Calculations on FeRu2Rh9 (space group P4/mmm) with r2SCAN yield an energy above the convex hull of 33 meV atom⁻¹, an E_coh of 5.53 eV/atom, a DOS at the Fermi level of 0.98 per eV per atom, an unenhanced Sommerfeld coefficient γ of 27.7 mJ/(mol K²) and a ρ_calc of 12.05 g/cm3.

Calculations on CoMn5S8 (space group F-43m, #216) with r2SCAN yield an energy above the convex hull of 23 meV atom⁻¹, an E_coh of 4.06 eV/atom, a DOS at the Fermi level of 0.39 per eV per atom, an unenhanced Sommerfeld coefficient γ of 12.9 mJ/(mol K²) and a ρ_calc of 3.89 g/cm3.

Calculations on Co2ZnB (space group C2/m, #12) with r2SCAN yield an energy above the convex hull of 42 meV atom⁻¹, an E_coh of 4.41 eV/atom, a DOS at the Fermi level of 0.54 per eV per atom, an unenhanced Sommerfeld coefficient γ of 5.08 mJ/(mol K²) and a ρ_calc of 8.15 g/cm3.

Calculations on ScRuSb2 (space group P4/nmm, #129) with r2SCAN yield an energy above the convex hull of 122 meV atom⁻¹, an E_coh of 4.42 eV/atom, a DOS at the Fermi level of 0.37 per eV per atom, an unenhanced Sommerfeld coefficient γ of 3.44 mJ/(mol K²), a ρ_calc of 7.67 g/cm3 and a heat of formation with spin-orbit effects included of -0.566 eV/atom.